{"compound": "SrMg3O4", "space_group": "Pm-3m", "method": "DFT (LDA)", "remark": "doubtful: the cell and its end members may not have kept one structure", "ΔH_mix relative to SrO (Fm-3m) and MgO (Fm-3m) [meV per atom]": 357.2}